{"formula": "kesterite SnZnCu2S4", "xc": "DFT-r2SCAN", "largest shear thickness coupling k2 [%]": 0.8, "largest clamped film e31f [C/m²]": 0.21, "largest harvesting figure [GPa]": 0.4}
{"formula": "SnZnSr2S5", "sg": "Cmc21", "xc": "DFT-r2SCAN", "largest shear thickness coupling k2 [%]": 2.9, "largest clamped film e31f [C/m²]": 0.42, "largest harvesting figure [GPa]": 1.2}